MgMnCl6 (space group P312) was studied in PBEsol+DMFT, where its calculated electronic band gap equals 1.39 eV.
MoAgFr₂Cl₆ (space group #225) was studied in HSE, where its maximum absolute local magnetic moment on Mo (atomic-sphere integration) equals 2.13 Bohr magnetons.
the Zr₂MgN (112̄0) surface (space group #160) (9.8 Å film) was studied in r²SCAN, where its electron work function equals 3.12 eV.
V₃O₁₀As (space group #115) was studied in r²SCAN, where its NLO coefficient d_powder equals 2.89 pm/V, its largest second-harmonic generation d coefficient for all-parallel polarisations equals 3.95 pm/V and its Miller's ratio equals 0.048 pm/V.
SnYGe (space group #63) was studied in r²SCAN, where its Ge 4s PDOS per atom integrated over occupied states equals 1.4, its centre of gravity of the occupied Ge 4s states with respect to the Fermi energy equals -8.34 eV, its Ge 4p PDOS per atom integrated over occupied states equals 2.8 and its centre of gravity of the occupied Ge 4p states with respect to the Fermi energy equals -2.61 eV.
Be₂ZnTe₃ (space group #9) was studied in r²SCAN, where its NLO coefficient d_powder equals 16.6 pm/V, its largest second-harmonic generation d coefficient for all-parallel polarisations equals 23.1 pm/V and its Miller's ratio equals 0.069 pm/V.
SrPt4Ge12 (space group Im-3) was studied in PBEsol + SOC, where its (1/ρ)(dρ/dT) at room temperature equals 0.35 % per K, its electrical resistivity at 77 K equals 17 micro-ohm cm, its lowest 8 nm nanowire resistivity among the three axes at room temperature equals 120 micro-ohm cm, its electronic mean free path λ at room temperature weighted by contribution to the current equals 2.7 nm, its Drude momentum relaxation time at room temperature equals 5.2 fs and its κe (Wiedemann–Franz, 300 K) equals 7.9 W m⁻¹ K⁻¹.
VO₂(B) (space group #12) was studied in r²SCAN, where its spontaneous magnetization equals 0.34 T and its min(E_non-FM) − EFM equals 10 meV per magnetic atom.
Within r²SCAN, the Si(001)–Er₃Si₅ interface, with interfacial Bi is found to have a specific interface energy γi of 1.02 J m⁻².
Ni₃LiNa₂O₆ (space group #2) was studied in r2SCAN+U, where its avg. Bader charge (Na) equals 0.86 e, its avg. Bader charge (Li) equals 0.91 e, its avg. Bader charge (Ni) equals 1.43 e and its avg. Bader charge (O) equals -1.15 e.
Within r2SCAN+rVV10 shifted to the HSE06 gap, In₂TeS₂ (space group #109) is found to have a calculated absorption edge offset above Eg of 0.05 eV, an energy at which direct absorption first reaches 10 per micrometre of 3.26 eV, an optical absorption coefficient for vertical transitions at a wavelength of 589 nm of 0.00 per μm and an ideal solar cell efficiency for a 0.5 μm thick absorber with direct absorption only of 10.9 %.
Within rVV10, Ge₂As₂S₂Te₃ (space group #160) (remark: doubtful) is found to have an electron band mass of 0.19 m_e.